Simulation summary

crystal; space group; case; method; result
Ba1 S5 Th2; P2_1/c; -; r2SCAN+rVV10; elastic modulus c46 0.9 GPa
Pnma TiB(210) on Fd-3m LaPt2(111); -; -; r2SCAN+rVV10; "interface separation energy 3.09 J/m2; minimum interfacial distance 2.10 Å; contact potential difference Φ(TiB) − Φ(LaPt2) 0.42 eV"
Ge1 Ni1 O6 Te1; P312; -; HSE06; magnetic moment per atom 0.00 μB per atom
S5 Se1 Sr6; C2/m; N replacing S, Wyck. 4h, x/a = 0, y/b = 0.17, z/c = 0.5, allowed chemical potentials that minimize the defect's E_f; r2SCAN+rVV10 with HSE06 band edges; "defect formation energy at the valence band maximum (q = +2) 0.23 eV; defect formation energy at the valence band maximum (q = +1) 0.80 eV; defect formation energy at the valence band maximum (q = 0) 1.41 eV; defect formation energy at the valence band maximum (q = -1) 3.12 eV"